crystal & symmetry & functional & result \\
\hline
VMg$_{2}$BiO$_{6}$ & Pnma, #62 & DFT-r2SCAN & unit cell volume (Z = 4) 526.4 Å³ \\
ZrY & Pbcm, #57 & DFT-r2SCAN & unit cell volume (Z = 4) 227.8 Å³ \\
BiInSe$_{2}$ & R3m, #160 & DFT-HSE06 & conventional cell volume (hexagonal axes) 361.7 Å³; number of atoms in the cell 12 \\
La3Y2Si5 & C2/m & DFT-r2SCAN & unit cell volume 974.0 Å³; number of formula units Z 4 \\
LiSi2N3 & P31 & DFT-r2SCAN & unit cell volume (72 atoms) 694.1 Å³; volume per atom 9.640 Å³ \\
Zn7Ni8MnC32N32 & No. 111 & DFT-r2SCAN & volume of the conventional unit cell 1430 Å³; number of formula units Z 1; volume per atom 17.87 Å³ \\
ZnPt$_{2}$CaH & P4/mmm, #123 & DFT-r2SCAN & volume of the conventional unit cell 72.15 Å³; number of formula units Z 1; volume per atom 14.43 Å³ \\
Zn6S5Te & R3 & Stillinger-Weber (force field) & volume of the conventional unit cell (hexagonal axes) 769.3 Å³; number of formula units Z 3 \\
Hg$_{2}$SnCdTe$_{4}$ & P4/mmm, #123 & DFT-PBEsol & conventional cell volume (Z = 1) 223.8 Å³ \\
PaH2Te & Pmmn & DFT-r2SCAN & volume of the conventional unit cell 124.7 Å³; number of atoms in the cell 8 \\
Ba$_{8}$P$_{5}$Br & I-4, #82 & r²SCAN+rVV10 & volume of the unit cell (28 atoms) 935.8 Å³; volume per atom 33.42 Å³ \\
N$_{2}$H$_{8}$AtCl & F-43m, #216 & PBEsol+SOC & volume of the conventional unit cell (Z = 4) 561.7 Å³ \\
NiHf$_{2}$GeSi & C2/m, #12 & PET-OMat-S (machine-learned potential) & unit cell volume 320.8 Å³; number of atoms in the cell 20 \\
Ti$_{2}$Sr$_{2}$Ba$_{2}$Se$_{5}$S$_{3}$ & P1, #1 & MACE-MPA-0 (machine-learned potential) & volume of the conventional unit cell (14 atoms) 431.5 Å³ \\
NbMoAl6 & P4/mmm & DFT-r2SCAN & unit cell volume (8 atoms) 122.7 Å³ \\
MgCd3S2Te2 & P3m1 & HSE12s & cell volume 236.7 Å³; number of formula units Z 1 \\
Cs2Pd2PtS4 & Fmmm & DFT-PBE & unit-cell volume 1036 Å³; number of atoms in the cell 36; volume per atom 28.77 Å³ \\
GaRuFe & Pm, #6 & PET-OMat-S (machine-learned potential) & conventional cell volume (Z = 2) 79.89 Å³; volume per atom 13.32 Å³ \\
InTl$_{2}$LiCl$_{6}$ & I4/m, #87 & r²SCAN+rVV10 & unit cell volume (20 atoms) 497.6 Å³ \\
BeCN$_{2}$ & I-42d, #122 & DFT-PBE & volume of the unit cell 309.8 Å³; number of formula units Z 8 \\
NbZr$_{4}$C$_{3}$N$_{2}$ & Imm2, #44 & DFT-r2SCAN & unit cell volume (Z = 2) 246.5 Å³ \\
Zn$_{3}$CdSe$_{4}$ & I-42m, #121 & HSEsol & unit cell volume 378.0 Å³; number of formula units Z 2; volume per atom 23.63 Å³ \\
Pd$_{2}$In$_{3}$Mg$_{2}$Sr & Cm, #8 & SevenNet-0 (machine-learned potential) & cell volume V 374.4 Å³; number of formula units Z 2 \\
InFeLa$_{3}$ & P4mm, #99 & PET-OMat-S (machine-learned potential) & cell volume 149.7 Å³; number of formula units Z 1; volume per atom 29.93 Å³ \\